Computed values

According to DFT-PBEsol, orthorhombic Mo3PtB4 (Pmmm) has a reflectivity R(λ = 589 nm) of 59.09 %, a refractive index at 589 nm of 3.094 and a refractive index at 193 nm of 1.989.